r2SCAN predicts that NaLiTiN<sub>2</sub> (space group C2/m) has an electron effective mass in a direction tilted 3 degrees from the c axis of 0.70 m_e, an effective mass of electrons along the crystallographic b axis of 2.5 m_e and an electron effective mass at 3° from the normal to the bc plane of 5.1 m_e.